Ni5Cu2Zn2 in C2/m | DFT (r2SCAN) | total magnetic moment 1.06 μB per formula unit
alpha-CoV2O6 | r2SCAN+U | total magnetic moment per formula unit 0.00 μB
GaAl2N3 in Cm | r2SCAN+rVV10 | magnetic moment 0.00 μB/formula unit
VMn4CoGa2 in R3m | DFT (r2SCAN) | total magnetic moment 3.38 μB per formula unit
MnSnSbO6 in C2/c | r2SCAN+U | net magnetic moment 4.00 μB per formula unit
CrPt6Ga in P4/mmm | DFT (PBEsol) | net magnetisation per formula unit 2.46 μ_B
WF4 in Fmmm | r2SCAN+U | net moment 0.00 μB/formula unit
Pd6Si in Cmcm | DFT (r2SCAN) | total spin moment 0.00 μB/formula unit